Task: estimate the r2SCAN meta-GGA result for cubic U6Fe16Si7 in No. 225.
Answer: volume per atom 14.5 Å3/atom

Q: What does BLYP give for EuOs4Sb12 in Im-3?
A: The volume per atom is 26.3 Å3/atom.

Q: What does r2SCAN+U give for a randomly substituted solid solution of Ni0.875Mg0.125WO4 in No. 13?
A: The volume per atom is 10.7 Å3/atom.

Q: What does r2SCAN meta-GGA give for orthorhombic NaLaTi2O6 in No. 31?
A: The volume per atom is 11.5 Å3/atom.